Calculated properties

DFT-LDA gives Hf3Fe2Ni (I4/mmm) (I4/mmm order with 56% unlike pairs) (remark: doubtful: it includes the strain energy of another functional's geometry) a total energy with respect to the P4/mmm-ordered phase of 0.388 meV/atom.